r²SCAN predicts that trigonal K2ZrCl3F3 (P-3, trigonal) has a modulus of rigidity of 8 GPa and a Young's modulus (Y) of 19 GPa.